Computed values

formula  symmetry  system  theory  remark  result
Zr4AuC2Bi  P-6m2, #187  -  r2SCAN  -  reflectance trough wavelength 470 nm; reflectivity at the dip 40 %
C4H16Cl6N2Pt  Immm  -  mBEEF  -  calculated VBM–CBM gap 2.52 eV
KSnAs (potassium tin arsenide)  P63mc, #186  -  r2SCAN+SOC  The undoped crystal's own electrons and holes change the coefficient by 10 μV/K or more up to 10¹⁸ per cm³ at 900 K, and the second set's often at heavier doping and lower temperature too. Those values hang on the gap, and on giving electrons and holes the same relaxation time. r2SCAN usually makes a gap too narrow. HSE06 gives these bands a gap of 0.87 eV  thermopower S (undoped, a direction, 600 K) -628 uV/K; thermopower S (undoped, a direction, 900 K) -494 uV/K; intrinsic c-axis thermopower at 600 K 229 uV/K; intrinsic c-axis thermopower at 900 K 233 uV/K
LaEuPo2  P4/mmm, #123  -  HSE06  -  density of states within about 0.2 eV of the Fermi energy 0.335 states/eV per atom; near-EF spin polarization 2.90 %; Voigt–Reuss–Hill shear modulus 22.41 GPa; aggregate Young's modulus Y (VRH) 57.11 GPa; C11 70.84 GPa; C12 46.81 GPa
FeNi2Ge2  Cm  double counting: fixed, bands: r2scan, kelvin: 600  r2SCAN+DMFT at 600 K with a fixed double counting, paramagnetic  -  DMFT spectral gap in the paramagnetic state 0.0 eV; largest long-time local moment (z component, paramagnetic DMFT) 1.16 μ_B; largest instantaneous local magnetic moment along one axis from DMFT 2.05 μ_B
Ca2TaN3 (calcium tantalum nitride)  C2/c, #15  -  PBEsol  -  bulk modulus 128 GPa
La2YSe4  Cmcm  -  r2SCAN+rVV10  -  ρλ along the worst axis 147 ×10⁻¹⁶ Ω m²
trigonal Pr2O3(0001) deposited on PbTi3O7(001)  -  -  r2SCAN+rVV10 with HSE06 band edges  4f levels left out  VBM of Pr2O3 relative to PbTi3O7 -0.363 eV; CBM of Pr2O3 relative to PbTi3O7 1.55 eV
CaBiO3 (calcium bismuth oxide)  C2/c, #15  -  r2SCAN  -  elastic constant C11 208 GPa; elastic constant C12 80.9 GPa; elastic constant C13 94.0 GPa; elastic constant C22 193 GPa; elastic constant C23 92.1 GPa; elastic constant C33 157 GPa
Y2CN2O2  P-3m1, #164  -  r2SCAN  -  lowest Γ-point phonon frequency excluding acoustic modes (imaginary reported as negative) 121.0 cm⁻¹; directionally averaged lattice thermal conductivity κL at 300 K 9.635 W/m-K; phonon thermal conductivity perpendicular to the c-axis at 300 K 11.04 W/m-K; average lattice thermal conductivity of the isotopically pure crystal at 300 K 9.638 W/m-K
Na3CrPu2Te6 (sodium chromium plutonium telluride)  C2/m, #12  -  r2SCAN+rVV10  -  ΔEf -1.12 eV per atom
SrCuAs  P63/mmc  Sr on Cu's site  HSE06  further charges may be stable  (+/0) level relative to the valence band maximum 0.51 eV; (+/0) level's depth below the conduction band minimum 0.03 eV